Computed values

Compound, Space group, Case, Theory, Remark, Surface quasiparticle ionisation energy (IE) from G_0W_0 [eV], Surface G0W0 electron affinity [eV], G0W0 hole injection barrier from silicon at the most stable surface [eV], Minimum band offset relative to Si (G0W0) [eV]
Dy3SbO3, "C2/m, no. 12", (100) slab, band alignment in G0W0 (on r2SCAN's bands), about 0.5 eV more on a face of like energy; 4f levels left out, 3.41, 2.03, -2.53, -2.53